Calculated properties

Zr₅RuCo₄ (space group P4/mmm) was studied in HSE, where its net magnetic moment equals 4.20 μB per formula unit.
Within r²SCAN+rVV10, CsSrSbSe₄ (space group P2₁) is found to have a net magnetic moment of 0.00 μB per formula unit.
ZnNiAl₄O₈ (space group F4̄3m) was studied in r²SCAN (remark: the magnetic order is undecided), where its net magnetic moment equals 2.00 μB per formula unit.
Within GGA-PBEsol, LuCo₃B₂ (space group P6/mmm) is found to have a net magnetic moment of 0.00 μB per formula unit.
Within HSE, MnRh₂Ga (space group Fm3̄m) (remark: other calculations of this phase find no net moment) is found to have a net magnetic moment of 4.74 μB per formula unit.
Ho₃As₂S (space group Immm) was studied in r²SCAN+rVV10 (remark: 4f moments left out), where its net magnetic moment equals 0.00 μB per formula unit.
Within GGA-PBEsol, Fe₃PtPdNi₇ (space group Pmmm) (remark: another spin order may be lower) is found to have a net magnetic moment of 13.52 μB per formula unit.
FeCo₄Pt (space group F4̄3m) was studied in WC (remark: another spin order may be lower), where its net magnetic moment equals 10.01 μB per formula unit.
Within r²SCAN, GdPdSn (space group P6̄2m) (remark: other calculations of this phase find no net moment) is found to have a net magnetic moment of 7.23 μB per formula unit.
Within vdW-DF2, La₂Mn₂O₅ (space group Pbam) (remark: another spin order may be lower) is found to have a net magnetic moment of 7.20 μB per formula unit.
rhombohedral HgTiO₃ (space group R3c) was studied in r²SCAN, where its net magnetic moment equals 0.00 μB per formula unit.
Cd₂OF₂ (space group Ibca) was studied in r²SCAN+rVV10, where its net magnetic moment equals 0.00 μB per formula unit.
Within r²SCAN, LaPt₂Al₂ (space group P4/nmm) is found to have a net magnetic moment of 0.00 μB per formula unit.
BaCuScSe₃ (space group Cmcm) was studied in r²SCAN, where its net magnetic moment equals 0.00 μB per formula unit.
Within GGA-PBEsol, Pd4Ag2P (space group P4/mmm) is found to have a net magnetic moment of 0.00 μB per formula unit.
Within HSE, ilmenite MgSnO₃ is found to have a net magnetic moment of 0.00 μB per formula unit.